Calculated properties

formula, space group, functional, valence-band spin splitting Δv [meV], spin-splitting parameter α of the valence band [eV Å], magnitude of the conduction-band spin splitting [meV], SOC-induced spin-splitting parameter α (conduction band) [eV Å]
SrY2GeN4, Cmcm, r2SCAN + SOC, 0.00, 0.00, 0.00, 0.00
tetragonal Tl2PbI2Br2, "I4/mmm, no. 139", r2SCAN + SOC, 0.00, 0.00, 0.00, 0.00
triclinic Sr(OH)Br·4H2O, "P-1, no. 2", r2SCAN + SOC, 0.00, 0.00, 0.00, 0.00
CsAgO, I4/mmm, r2SCAN + SOC, 0.00, 0.00, 0.00, 0.00